Computed values

Within HSE06, Re$_\text{Ga}$ in a-InGaZnO (atomic ratio In:Ga:Zn:O = 14.3:14.3:14.3:57.1) (remark: this method failed its lab check; a learned potential made the glass) is found to have a standard deviation over sites of the transition level above valence band (+3/+2) of 0.22 eV, a standard deviation over sites of the transition level above valence band (+2/+1) of 0.61 eV and a standard deviation over sites of the transition level above valence band (+2/0) of 0.37 eV.